First-principles data

When SrCu2O2 [I41/amd] is calculated with DFT-r2SCAN, the epitaxial strain on silicon (001) at the optimal symmetry-conserving lattice match is 0.3 %, the smallest commensurate supercell area on Si(001) with at most 2% strain is 30 Å², the lattice mismatch strain with Si(001) for the best simple match that retains symmetry is 0.3 % and the lattice mismatch strain with Si(001) at the best simple match is 0.3 %.